Calculated properties

At the DFT-r2SCAN level, V2Fe3Co4 (space group C2/m) shows an energy above hull of 120 meV/atom, a cohesive energy of 4.77 eV/atom, a states at Fermi level of 0.76 per eV per atom, an unenhanced Sommerfeld coefficient of 16.20 mJ/(mol K²) and a density of 7.95 g/cm³. According to DFT-r2SCAN, MnSi4P4 (space group P1) has an energy above hull of 33 meV/atom, a cohesive energy of 4.16 eV/atom, a states at Fermi level of 0.18 per eV per atom, an unenhanced Sommerfeld coefficient of 3.87 mJ/(mol K²) and a density of 3.28 g/cm³. According to DFT-r2SCAN, PdPt2In4 (space group R-3m) has an energy above hull of 78 meV/atom, a cohesive energy of 4.11 eV/atom, a states at Fermi level of 0.45 per eV per atom, an unenhanced Sommerfeld coefficient of 7.49 mJ/(mol K²), a density of 10.72 g/cm³ and a formation energy with spin-orbit coupling of -0.510 eV/atom. At the DFT-r2SCAN level, CaEu2IrO6 (space group P21/c) shows an energy above hull of 14 meV/atom, a cohesive energy of 5.58 eV/atom, a states at Fermi level of 0.70 per eV per atom, an unenhanced Sommerfeld coefficient of 16.4 mJ/(mol K²), a density of 7.96 g/cm³ and a formation energy with spin-orbit coupling of -2.540 eV/atom. At the DFT-r2SCAN level, LaScAgZn (space group F-43m) shows an energy above hull of 105 meV/atom, a cohesive energy of 3.31 eV/atom, a states at Fermi level of 0.77 per eV per atom, an unenhanced Sommerfeld coefficient of 7.24 mJ/(mol K²) and a density of 6.30 g/cm³. According to r²SCAN+rVV10, Bi3GeS6 (space group Cmc21) has an energy above hull of 100 meV/atom, a cohesive energy of 3.35 eV/atom, a states at Fermi level of 0.42 per eV per atom, an unenhanced Sommerfeld coefficient of 9.8 mJ/(mol K²), a density of 5.92 g/cm³ and a formation energy with spin-orbit coupling of -0.277 eV/atom. At the DFT-r2SCAN level, CaCo5Si3 (space group Cmcm) shows an energy above hull of 56 meV/atom, a cohesive energy of 4.77 eV/atom, a states at Fermi level of 0.43 per eV per atom, an unenhanced Sommerfeld coefficient of 9.09 mJ/(mol K²) and a density of 5.65 g/cm³. According to DFT-r2SCAN, InGa2Al (space group P4/mmm) has an energy above hull of 119 meV/atom, a cohesive energy of 2.80 eV/atom, a states at Fermi level of 0.41 per eV per atom, an unenhanced Sommerfeld coefficient of 3.88 mJ/(mol K²) and a density of 5.99 g/cm³. According to DFT-r2SCAN, Li2YbPuF8 (space group I-4) has an energy above hull of 0.0 meV/atom, a cohesive energy of 5.13 eV/atom, a states at Fermi level of 0.91 per eV per atom, an unenhanced Sommerfeld coefficient of 25.7 mJ/(mol K²), a density of 6.52 g/cm³ and a formation energy with spin-orbit coupling of -3.848 eV/atom. At the DFT-r2SCAN level, YCu6Al6 (space group Immm) shows an energy above hull of 4 meV/atom, a cohesive energy of 4.16 eV/atom, a states at Fermi level of 0.23 per eV per atom, an unenhanced Sommerfeld coefficient of 7.0 mJ/(mol K²) and a density of 5.66 g/cm³. At the DFT-r2SCAN level, Ti20Al3Si9 (space group Pm) shows an energy above hull of 21 meV/atom, a cohesive energy of 5.25 eV/atom, a states at Fermi level of 0.53 per eV per atom, an unenhanced Sommerfeld coefficient of 40.0 mJ/(mol K²) and a density of 4.26 g/cm³. At the DFT-r2SCAN level, tetragonal molybdenum monoboride (MoB) shows an energy above hull of 0.0 meV/atom, a cohesive energy of 6.44 eV/atom, a states at Fermi level of 0.31 per eV per atom, an unenhanced Sommerfeld coefficient of 1.46 mJ/(mol K²) and a density of 8.61 g/cm³. Measurements on it find a density of 8.77 g/cm³ (α, tetragonal, theoretical density). Measurements on MoB (phase not stated) find a Sommerfeld coefficient of 2.32 mJ/(mol K²). At the DFT-r2SCAN level, Y3MgAgAu2In2 (space group Amm2) shows an energy above hull of 0.0 meV/atom, a cohesive energy of 3.90 eV/atom, a states at Fermi level of 0.49 per eV per atom, an unenhanced Sommerfeld coefficient of 10.44 mJ/(mol K²), a density of 8.27 g/cm³ and a formation energy with spin-orbit coupling of -0.745 eV/atom. According to DFT-r2SCAN, PtCuAl4 (space group P4/mmm) has an energy above hull of 4 meV/atom, a cohesive energy of 4.58 eV/atom, a states at Fermi level of 0.35 per eV per atom, an unenhanced Sommerfeld coefficient of 4.86 mJ/(mol K²), a density of 6.15 g/cm³ and a formation energy with spin-orbit coupling of -0.584 eV/atom. According to DFT-r2SCAN, Y5Zn2Ga (space group I4/mcm) has an energy above hull of 30 meV/atom, a cohesive energy of 3.67 eV/atom, a states at Fermi level of 0.66 per eV per atom, an unenhanced Sommerfeld coefficient of 12.56 mJ/(mol K²) and a density of 5.21 g/cm³. According to DFT-r2SCAN, BaCa19 (space group P4/mmm) has an energy above hull of 9 meV/atom, a cohesive energy of 2.07 eV/atom, a states at Fermi level of 1.26 per eV per atom, an unenhanced Sommerfeld coefficient of 59.6 mJ/(mol K²) and a density of 1.69 g/cm³.